Calculated properties

Within HSE12, NbS [Cmcm] is found to have a cell volume of 121.5 Å³ and a number of formula units Z of 4. K3SbS3 [P213] was studied in r2SCAN+rVV10, where its volume of the unit cell equals 826.8 Å³ and its number of atoms in the cell equals 28. Within r2SCAN+rVV10, ZrSn2Se6 [P3m1] is found to have a conventional cell volume of 236.2 Å³ and a number of atoms in the cell of 9. monoclinic CsTlCuVTe₄ [Cc] was studied in r2SCAN+rVV10, where its cell volume equals 1075 Å³ and its number of formula units Z equals 4. Within r²SCAN, monoclinic LaCr₃Sn [P2₁/m] is found to have a volume of the unit cell (Z = 8) of 836.4 Å³. Within DFT-LDA, Mo2GeSi3 [Aem2] is found to have a volume of the unit cell of 322.7 Å³ and a number of atoms in the cell of 24. Sr2HfTiO6 [P21/c] was studied in r²SCAN, where its unit cell volume equals 255.6 Å³ and its number of formula units Z equals 2. cubic Ca₂Sb₂O₇ [Fd3̄m] was studied in r2SCAN+U, where its cell volume V (88 atoms) equals 1107 Å³.